DFT results

## interface of InP0.625As0.375 with Al0.1875In0.8125As on AlSb(110)
HSE06 + SOC results
electron barrier from the first layer into the second: 0.013 eV
hole barrier from the first layer into the second: -0.102 eV
calculated first layer's gap: 0.421 eV
calculated second layer's gap: 0.333 eV

## interface of Si with Sn0.09375Si0.90625 on Sn0.09375Si0.90625(001)
HSE06 + SOC results
electron barrier from the first layer into the second: 0.194 eV
hole barrier from the first layer into the second: -0.152 eV
calculated first layer's gap: 0.811 eV

## KNbO3/BaTiO3 on KTaO3(001)
a dielectric-dependent hybrid + SOC results
remark: this method failed a lab check: barrier for electrons
electron barrier from the first layer into the second: 0.350 eV

## interface of β-Al0.75In0.5Ga0.75O3 with β-In0.25Al0.75GaO3 on β-Ga2O3(001)
a dielectric-dependent hybrid + SOC results
electron barrier from the first layer into the second: 0.353 eV
calculated first layer's gap: 4.990 eV
calculated second layer's gap: 5.496 eV

## interface of PbSn0.25Zr0.75O3 with BiScO3 on PbSn0.25Zr0.75O3(001)
a dielectric-dependent hybrid + SOC results
remark: this method failed a lab check: barrier for electrons
electron barrier from the first layer into the second: -0.160 eV

## In0.25Ga0.75As0.25P0.75/In0.0625Al0.25Ga0.6875As on GaAs(001)
HSE06 + SOC results
electron barrier from the first layer into the second: -0.042 eV
hole barrier from the first layer into the second: -0.168 eV
calculated first layer's gap: 1.757 eV
calculated second layer's gap: 1.548 eV

## interface of Al0.4375In0.5625As with Al0.3125Ga0.6875As0.375Sb0.625 on InP(001)
HSE06 + SOC results
electron barrier from the first layer into the second: 0.443 eV
hole barrier from the first layer into the second: -0.623 eV
calculated first layer's gap: 1.293 eV
calculated second layer's gap: 1.113 eV

## interface of AlSb with Al0.5625Ga0.4375As0.0625Sb0.9375 on InAs(001)
HSE06 + SOC results
electron barrier from the first layer into the second: -0.005 eV
hole barrier from the first layer into the second: -0.158 eV
calculated first layer's gap: 1.419 eV
calculated second layer's gap: 1.256 eV

## Ge0.9375Sn0.0625/In0.375Ga0.625P on Ge(110)
HSE06 + SOC results
remark: this method failed a lab check: barrier for electrons
electron barrier from the first layer into the second: 0.343 eV

## interface of LaGaO3 with BaTiO3 on SrTiO3(001)
a dielectric-dependent hybrid + SOC results
remark: this method failed a lab check: barrier for electrons
electron barrier from the first layer into the second: -2.249 eV

## interface of ZnTe with Zn0.5625Cd0.4375Se0.5Te0.5 on GaSb(001)
HSE06 + SOC results
electron barrier from the first layer into the second: -0.775 eV
hole barrier from the first layer into the second: 0.302 eV
calculated first layer's gap: 1.959 eV
calculated second layer's gap: 1.486 eV

## interface of Ga0.5625Al0.4375N with Ga0.8125In0.1875N on GaN(10−10)
HSE06 + SOC results
electron barrier from the first layer into the second: -0.915 eV
calculated first layer's gap: 3.911 eV
calculated second layer's gap: 2.484 eV